First-principles data

- NbGeAs (P4/nmm): r2SCAN+rVV10 volume of the unit cell (Z = 2) 101.3 Å³
- Li6VCl8 Suzuki phase: LDA volume of the unit cell (60 atoms) 978.3 Å³, volume per atom 16.30 Å³
- orthorhombic lead bismuth sulfide PbBi2S4 (Cmcm): PET-MAD-S 1.6 (machine-learned potential) volume of the unit cell (28 atoms) 741.3 Å³
- RbLiSe (P4/nmm): r²SCAN volume of the unit cell (6 atoms) 159.5 Å³, volume per atom 26.58 Å³
- trigonal Br1 Cd2 I1 (P3m1): r²SCAN volume of the unit cell (4 atoms) 143.2 Å³
- tetragonal lithium zinc oxide Li2ZnO2 (P42/nmc): r2SCAN+rVV10 volume of the unit cell 94.90 Å³, number of formula units Z 2, volume per atom 9.490 Å³
- triclinic Cr1 N33 O15 Ti1 Zr30 (P1): r²SCAN volume of the unit cell 1032 Å³, number of formula units Z 1
- rhombohedral C2 Ge1 Si1 (R3m): PET-MAD-S 1.6 (machine-learned potential) volume of the unit cell (hexagonal axes, 12 atoms) 137.6 Å³